Computed values

Compound; Space group; Theory; Volume of the conventional unit cell [Å³]; Number of formula units Z
ScNi2Cu; P4/mmm; r²SCAN; 50.96; 1